- Sm4O4Se3 [Amm2]: DFT (r2SCAN) elastic constant (C11) 181 GPa, elastic constant (C12) 51.4 GPa, elastic constant (C13) 50.2 GPa, elastic constant (C22) 195 GPa, elastic constant (C23) 62.5 GPa, elastic constant (C33) 137 GPa
- W4Co2C [Fd-3m]: DFT (r2SCAN) elastic constant (C11) 552 GPa, elastic constant (C12) 212 GPa, elastic constant (C44) 152 GPa
- Sn3P4O14 [#2]: r²SCAN+rVV10 elastic constant (C45) 5.8 GPa, elastic constant (C46) 0.6 GPa, elastic constant (C56) -1.8 GPa
- Mg2(SO3)(SO4) [P-1]: DFT (r2SCAN) elastic constant (C24) 5.0 GPa, elastic constant (C25) -0.3 GPa, elastic constant (C26) -19.9 GPa, elastic constant (C34) 25.3 GPa, elastic constant (C35) 19.9 GPa, elastic constant (C36) -10.7 GPa
- Gd2Si2O7 [#2]: DFT (r2SCAN) elastic constant (C24) -0.4 GPa, elastic constant (C25) 5.8 GPa, elastic constant (C26) 1.0 GPa, elastic constant (C34) 9.9 GPa, elastic constant (C35) 9.8 GPa, elastic constant (C36) 1.1 GPa
- CuPtTa [#44]: DFT (r2SCAN) elastic constant (C11) 392 GPa, elastic constant (C12) 193 GPa, elastic constant (C13) 106 GPa, elastic constant (C22) 312 GPa, elastic constant (C23) 203 GPa, elastic constant (C33) 432 GPa
- Sc8Mg [Fmmm]: DFT (r2SCAN) elastic constant (C44) 45.1 GPa, elastic constant (C55) 44.9 GPa, elastic constant (C66) 46.6 GPa
- RuLaGe2 [#11]: DFT (r2SCAN) elastic constant (C44) 46.9 GPa, elastic constant (C55) 51.7 GPa, elastic constant (C66) 50.9 GPa, elastic constant (C15) -10.7 GPa, elastic constant (C25) 13.6 GPa, elastic constant (C35) -20.9 GPa
- VInO2 [#12]: r²SCAN+U elastic constant (C44) 44.4 GPa, elastic constant (C55) 39.5 GPa, elastic constant (C66) 66.6 GPa, elastic constant (C15) 0.1 GPa, elastic constant (C25) -5.3 GPa, elastic constant (C35) 3.3 GPa
- V2MnBaO8 [#147]: r²SCAN+U elastic constant (C11) 81.1 GPa, elastic constant (C12) -0.7 GPa, elastic constant (C13) 31.4 GPa, elastic constant (C33) 90.2 GPa, elastic constant (C44) 45.1 GPa, elastic constant (C14) 5.9 GPa
- SbO2F [#52]: DFT (r2SCAN) elastic constant (C44) 37.6 GPa, elastic constant (C55) 31.5 GPa, elastic constant (C66) 9.3 GPa
- GeO2 [#9]: DFT (r2SCAN) (remark: elastically unstable) elastic constant (C11) 59.0 GPa, elastic constant (C12) 14.4 GPa, elastic constant (C13) 14.6 GPa, elastic constant (C22) 48.0 GPa, elastic constant (C23) 7.1 GPa, elastic constant (C33) 53.5 GPa
- CaY3Zr2N6 [C2/m]: DFT (r2SCAN) elastic constant (C11) 364 GPa, elastic constant (C12) 89.0 GPa, elastic constant (C13) 94.3 GPa, elastic constant (C22) 370 GPa, elastic constant (C23) 96.5 GPa, elastic constant (C33) 362 GPa
- IrSmSb [#62]: DFT (r2SCAN) elastic constant (C44) 68.8 GPa, elastic constant (C55) 57.6 GPa, elastic constant (C66) 46.2 GPa
- ICl3 [#2]: r²SCAN+rVV10 elastic constant (C11) 23.4 GPa, elastic constant (C12) 9.2 GPa, elastic constant (C13) 9.1 GPa, elastic constant (C22) 17.4 GPa, elastic constant (C23) 7.3 GPa, elastic constant (C33) 26.5 GPa
- Heusler AlNbCo2: DFT (r2SCAN) elastic constant (C11) 312 GPa, elastic constant (C12) 146 GPa, elastic constant (C44) 135 GPa
- C8H12NNaO10 [#2]: r²SCAN+rVV10 elastic constant (C44) 10.6 GPa, elastic constant (C55) 4.7 GPa, elastic constant (C66) 5.9 GPa, elastic constant (C14) -1.5 GPa, elastic constant (C15) 0.1 GPa, elastic constant (C16) -0.8 GPa
- BaPdTe [I41md]: r²SCAN+rVV10 elastic constant (C11) 93.4 GPa, elastic constant (C12) 33.2 GPa, elastic constant (C13) 43.3 GPa, elastic constant (C33) 113 GPa, elastic constant (C44) 21.7 GPa, elastic constant (C66) 25.1 GPa
- Ag6Si2O7 [C2/m]: DFT (r2SCAN) (remark: elastically unstable) elastic constant (C44) -5.7 GPa, elastic constant (C55) 18.3 GPa, elastic constant (C66) -2.3 GPa, elastic constant (C15) 15.6 GPa, elastic constant (C25) 2.8 GPa, elastic constant (C35) -0.1 GPa
- Ba8As5Te [#82]: r²SCAN+rVV10 elastic constant (C16) 1.3 GPa
- Ga4PdRh3La2 [#115]: DFT (r2SCAN) elastic constant (C11) 151 GPa, elastic constant (C12) 101 GPa, elastic constant (C13) 109 GPa, elastic constant (C33) 159 GPa, elastic constant (C44) 35.0 GPa, elastic constant (C66) 22.4 GPa
- Bi3TeS2 [#164]: r²SCAN+rVV10 elastic constant (C11) 82.8 GPa, elastic constant (C12) 26.9 GPa, elastic constant (C13) 22.5 GPa, elastic constant (C33) 29.5 GPa, elastic constant (C44) 17.7 GPa, elastic constant (C14) 10.5 GPa
- Ag2BaAsSe4 [#23]: r²SCAN+rVV10 elastic constant (C11) 74.3 GPa, elastic constant (C12) 40.1 GPa, elastic constant (C13) 30.3 GPa, elastic constant (C22) 52.4 GPa, elastic constant (C23) 25.0 GPa, elastic constant (C33) 48.2 GPa
- double perovskite IrMgNd2O6: DFT (r2SCAN) elastic constant (C11) 243 GPa, elastic constant (C12) 166 GPa, elastic constant (C13) 113 GPa, elastic constant (C22) 228 GPa, elastic constant (C23) 116 GPa, elastic constant (C33) 299 GPa
- Ba2(C3O3N3)(OCN) [P-1]: DFT (r2SCAN) elastic constant (C24) -19.0 GPa, elastic constant (C25) -2.2 GPa, elastic constant (C26) 3.1 GPa, elastic constant (C34) 1.4 GPa, elastic constant (C35) 1.7 GPa, elastic constant (C36) 5.7 GPa
- MgInGaS4 [Imma]: DFT (r2SCAN) elastic constant (C44) 51.8 GPa, elastic constant (C55) 48.6 GPa, elastic constant (C66) 25.2 GPa
- SnMgP2O7 [#2]: DFT (r2SCAN) elastic constant (C45) -5.8 GPa, elastic constant (C46) 6.4 GPa, elastic constant (C56) -6.6 GPa
- HoH3 [#165]: DFT (r2SCAN) elastic constant (C11) 202 GPa, elastic constant (C12) 57.2 GPa, elastic constant (C13) 20.7 GPa, elastic constant (C33) 185 GPa, elastic constant (C44) 42.5 GPa, elastic constant (C14) -1.6 GPa
- CoBaTeO6 [#5]: r²SCAN+U elastic constant (C44) 36.2 GPa, elastic constant (C55) 37.8 GPa, elastic constant (C66) 58.9 GPa, elastic constant (C15) 17.3 GPa, elastic constant (C25) -18.4 GPa, elastic constant (C35) 0.5 GPa
- GaCsHP3O10 [#13]: DFT (r2SCAN) elastic constant (C11) 103 GPa, elastic constant (C12) 15.1 GPa, elastic constant (C13) 13.7 GPa, elastic constant (C22) 99.8 GPa, elastic constant (C23) 32.9 GPa, elastic constant (C33) 110 GPa
- V14MoRu [P4/mmm]: DFT (r2SCAN) elastic constant (C11) 305 GPa, elastic constant (C12) 135 GPa, elastic constant (C13) 138 GPa, elastic constant (C33) 294 GPa
- Co2FeGe4 [#12]: DFT (r2SCAN) elastic constant (C44) 80.4 GPa, elastic constant (C55) 85.9 GPa, elastic constant (C66) 96.7 GPa, elastic constant (C15) -33.5 GPa, elastic constant (C25) -5.1 GPa, elastic constant (C35) 33.8 GPa